GeS2 (space group Fdd2, orthorhombic) was studied in DFT-PBEsol, where its unit cell volume (72 atoms) equals 1980 Å³. Pb3Sn2TiO9 (space group Pm, monoclinic) was studied in DFT-PBEsol, where its unit cell volume (Z = 1) equals 200.5 Å³. AlB2-type MgB2 (space group P6/mmm) was studied in DFT-PBE, where its unit cell volume equals 28.82 Å³, its number of atoms in the cell equals 3 and its volume per atom equals 9.608 Å³. antifluorite Li2Se (space group Fm-3m) was studied in DFT (r2SCAN), where its unit cell volume (12 atoms) equals 217.0 Å³. Pd5As3 (space group P21/m, monoclinic) was studied in r2SCAN+rVV10, where its unit cell volume equals 768.0 Å³ and its number of atoms in the cell equals 48. BeMnAl2O6 (space group Pmn21, orthorhombic) was studied in r2SCAN+U, where its unit cell volume (20 atoms) equals 172.0 Å³. Within B3PW91, Hg3STeSe (space group Cc, monoclinic) is found to have a unit cell volume (Z = 4) of 731.7 Å³ and a volume per atom of 30.49 Å³. Na2TaNbO6 (space group P4/mmm) was studied in DFT (r2SCAN), where its unit cell volume (10 atoms) equals 124.7 Å³. Within DFT (LDA), Ni2Al (space group P-3m1, trigonal) is found to have a unit cell volume (6 atoms) of 64.97 Å³. Within DFT (r2SCAN), YAl5As5Se (space group P1) is found to have a unit cell volume (Z = 1) of 235.0 Å³. Within MACE-MPA-0 (machine-learned potential), Ta2CSi (space group Pmm2) is found to have a unit cell volume (4 atoms) of 57.95 Å³ and a volume per atom of 14.49 Å³. Within DFT (r2SCAN), ScNi4Sn (space group F-43m) is found to have a unit cell volume (Z = 4) of 319.2 Å³. Within GFN1-xTB (tight binding), SiGe (space group Pmma) is found to have a unit cell volume of 92.42 Å³ and a number of atoms in the cell of 4. SrSnO3 (space group P4/mbm) was studied in rigid-ion Morse (force field), where its unit cell volume (10 atoms) equals 133.9 Å³ and its volume per atom equals 13.39 Å³. Within DFT-PBEsol, La10OSe14 (space group I41/acd, tetragonal) is found to have a unit cell volume (Z = 8) of 5172 Å³. Hf2Nb7C6 (space group P1, triclinic) was studied in DFT-PBEsol, where its unit cell volume equals 195.5 Å³ and its number of formula units Z equals 1.